arsenic pentoxide [P2₁2₁2₁], Si atom occupying an As lattice site (SiAs), lattice site 4a (0.12 0.03 0.28), host decomposition products as atomic reservoirs by r2SCAN with HSE06 band edges (remark: further charges may be stable) -> midgap formation energy 1.55 eV
V₂SnSrO₈ [C2/c], interstitial H (Hᵢ), optimal growth conditions for forming the defect by r2SCAN with HSE06 band edges -> midgap formation energy -0.06 eV
rubidium molybdenyl iodate [Pna2₁], O self-interstitial (Oᵢ), μ_i fixed by the host's decomposition phases by r2SCAN with HSE06 band edges -> midgap formation energy 1.58 eV
La₄SiO₈ [Pnma], O monovacancy (VO), Wyckoff position 8d at (0.0, 0.51, 0.26), chemical potential limit that minimizes the defect formation energy by r2SCAN with HSE06 band edges -> midgap formation energy -0.91 eV